DFT results

[DFT-r2SCAN] NbPdZn [Cmcm, no. 63]: interband contribution to ε2 at 3 eV = 12, interband contribution to ε2 at 5 eV = 8.2
[r2SCAN+rVV10 with HSE06 band edges] Sb₂Se₃(100) (Pnma)/Al₂O₃(0001) (R-3c) heterointerface: valence band offset (Sb₂Se₃ relative to Al₂O₃) = 1.33 eV, conduction band offset (Sb₂Se₃ relative to Al₂O₃) = -5.53 eV
[DFT-r2SCAN] T2-Ta₅SiB₂ [I4/mcm, no. 140]: compression modulus = 257 GPa
[DFT-r2SCAN] Ga2GeS [I-42d], (110) surface: surface energy σ = 0.65 J/m^2
[DFT-PBEsol] Ru₂RhAl₃ [Cmmm, no. 65]: formation enthalpy = -0.81 eV/atom
[DFT-r2SCAN] PdPtTeO₆ [P-31c, no. 163], T = 300 K: median speed of the phonons responsible for heat conduction along the easiest heat-flow direction = 2.3 km/s, median relaxation time of heat-carrying phonons along the highest-κ direction = 27 ps
[DFT-r2SCAN] LaScMg2 [P4/mmm]: per-atom electron population of the occupied La(5d) states = 2.8, occupied La 5d band center relative to the Fermi level = -1.07 eV, per-atom electron population of the occupied La(4f) states = 0.1, occupied La 4f band center relative to the Fermi level = -0.60 eV, per-atom electron population of the occupied Sc(3d) states = 2.0, occupied Sc 3d band center relative to the Fermi level = -0.88 eV
[DFT-r2SCAN] Ti₃AlC₄ [Pm-3m, no. 221], dilute P impurity (remark: it replaces C): heat of solution ΔH_sol at the solubility limit = 0.99 eV, volume change = 10.1 Å³ per solute atom
[DFT-r2SCAN] YRhIn [P-62m, no. 189]: bulk resistivity times mean free path along the axis where the product is largest = 25.8 ×10⁻¹⁶ Ω m²
[rVV10] C3H2F6O4S2 [P21], at 2 GPa (remark: doubtful): CBM effective mass = 3.44 m₀
[AM05] Ti₄ZnN₂ [Cmcm, no. 63], neutral Ti_Zn center, pure-element reservoirs, 42-atom supercell (remark: doubtful: it includes the strain energy of another functional's geometry): formation energy = 1.92 eV
[DFT (LDA)] Cs₂HgSnTe₄(100) surface [I-42m, no. 121], 9.0 Å thick film (remark: doubtful: it includes the strain energy of another functional's geometry): surface energy σ = 0.26 J/m^2
[DFT-r2SCAN] TaZn₂ [P6₃/mmc, no. 194]: color coordinate L* = 77, a* = 5, b* value = 5, chroma in the CIE L*a*b* colour space = 7
[PBE0] RbLiZnO2 [C2/m]: computed electronic band gap = 4.58 eV
[rev-vdW-DF2] Pd₆ZnSi(100) surface [I4/mmm, no. 139], 10.1 Å thick film (remark: doubtful): average DOS within approximately ±0.2 eV of the Fermi level = 0.559 states/eV per atom
[r2SCAN with HSE06 band edges] Ti2FePtSb2 [I-42d], Pt vacancy, in the growth that favours it most (remark: further charges may be stable): formation energy with the Fermi level at midgap = 1.07 eV
[DFT-r2SCAN] Ba4PbBi3O12 [P-1]: calculated density = 7.99 g cm⁻³, E_compound − E_competing phases = 8 meV atom⁻¹, crystal binding energy relative to isolated atoms = 4.57 eV/atom, D(EF) = 0.13 per eV per atom
[PBEsol+SOC] TaW [Cmmm, no. 65]: electron-phonon coupling strength = 0.38, partial λ of the lowest three phonon branches relative to λ_tot = 62 %, critical temperature for superconductivity = 0.19 K, superconducting critical temperature Tc (anisotropic calculation) = 0.24 K, Tc (McMillan) = 0.22 K, superconducting transition temperature from the Allen–Dynes formula = 0.22 K
[r2SCAN+rVV10] ScGa₂ [Imma, no. 74]: shear modulus G = 58 GPa, modulus of elasticity = 143 GPa
[DFT-HSE06] La5V3O7Se6 [Pmmn]: computed lowest direct bandgap = 0.63 eV
[DFT-r2SCAN] AgAu7In2Sn2 [I4/mmm]: DOS at the Fermi level = 0.35 per eV per atom
[DFT-r2SCAN] Y4Ti3SnO14 [R-3m]: band gap pressure coefficient = 8.7 meV/GPa, computed band gap volume deformation potential = -1.73 eV, computed volume deformation potential of the minimum direct band gap = -1.28 eV, bulk modulus B = 198 GPa
[DFT-r2SCAN] MgRuIrSb [F-43m]: spectral position of the reflectivity minimum = 430 nm, reflectivity at the dip wavelength = 40 %
[DFT-r2SCAN] K₃B₆O₁₀Br [R3m, no. 160], T = 300 K: third-order force as a percentage of the second-order force for classical thermal displacements = 12, percent of heat-carrying phonon scattering due to four-phonon processes = 20, percentage contribution of tunneling to thermal conductivity = 15